DFT results

According to vdW-DF3-opt2, H<sub>8</sub>NC<sub>3</sub>Cl (space group P2<sub>1</sub>/c, monoclinic) (+2.4% [010] uniaxial strain) has a reciprocal of the direction-averaged inverse hole effective mass of 3.253 m_0. At the mBEEF level, AlGa<sub>3</sub>P<sub>2</sub>Bi<sub>2</sub> (space group C2, monoclinic) (remark: doubtful: the gap is so narrow that the bands may be inverted) shows a reciprocal of the direction-averaged inverse hole effective mass of 0.058 m_0. According to LDA, potassium gold phosphide (KAu<sub>2</sub>P) (space group I-42d, tetragonal) has a reciprocal of the direction-averaged inverse hole effective mass of 0.263 m_0. At the r2SCAN level, Ga<sub>2</sub>Al<sub>3</sub>PAs<sub>4</sub> (space group R3m, rhombohedral) shows a reciprocal of the direction-averaged inverse hole effective mass of 0.227 m_0. At the r2SCAN level, Cd<sub>3</sub>Be<sub>2</sub>SSe<sub>4</sub> (space group R3m, rhombohedral) shows a reciprocal of the direction-averaged inverse hole effective mass of 0.428 m_0. At the AK13 level, BaSrCa<sub>2</sub>As<sub>2</sub>O (space group I4mm, tetragonal) shows a reciprocal of the direction-averaged inverse hole effective mass of 0.480 m_0. According to r2SCAN+D3(BJ), InGa<sub>3</sub>Sb<sub>4</sub>Se<sub>4</sub> (space group Cm, monoclinic) has a reciprocal of the direction-averaged inverse hole effective mass of 0.671 m_0, a frequency of the highest optical mode at Γ in the computed cell of 258.6 cm^-1 and a mixing energy relative to InSbSe and GaSbSe in the Pm structure of 6.454 meV/atom. At the HSE06 level, In<sub>5</sub>AsSb<sub>4</sub> (space group I-4, tetragonal) (remark: doubtful: the gap is so narrow that the bands may be inverted) shows a reciprocal of the direction-averaged inverse hole effective mass of 0.043 m_0. According to GAM, zinc bromide (ZnBr<sub>2</sub>) (space group I-42d, tetragonal) has a reciprocal of the direction-averaged inverse hole effective mass of 1.044 m_0. According to rVV10, C<sub>6</sub>H<sub>8</sub>B<sub>2</sub>O<sub>4</sub> (space group P-1, triclinic) (remark: doubtful) has a reciprocal of the direction-averaged inverse hole effective mass of 1.646 m_0. According to MS-PBEl, InAsO<sub>4</sub> (space group Cmcm, orthorhombic) has a reciprocal of the direction-averaged inverse hole effective mass of 1.770 m_0. According to PBEsol+SOC, RbIrTe2 (space group P-3m1) (remark: doubtful) has a reciprocal of the direction-averaged inverse hole effective mass of 0.470 m_0. According to LDA, C<sub>8</sub>H<sub>12</sub>S<sub>4</sub> (space group P-1, triclinic) (under 1 GPa) has a reciprocal of the direction-averaged inverse hole effective mass of 1.912 m_0. According to r2SCAN+D3(BJ), C<sub>4</sub>H<sub>4</sub>N<sub>8</sub>O<sub>2</sub> (space group P2<sub>1</sub>/c, monoclinic) (+2.4% axial strain along [001] at fixed cross-section) (remark: doubtful) has a reciprocal of the direction-averaged inverse hole effective mass of 3.579 m_0. At the r2SCAN level, Cs2UO2Cl4 (space group C2/m) (+0.75% biaxial strain in the (001) plane) (remark: doubtful) shows a reciprocal of the direction-averaged inverse hole effective mass of 6.192 m_0. At the LDA level, potassium rubidium silver oxide (KRbAg<sub>2</sub>O<sub>4</sub>) (space group Amm2, orthorhombic) (remark: doubtful) shows a reciprocal of the direction-averaged inverse hole effective mass of 6.022 m_0.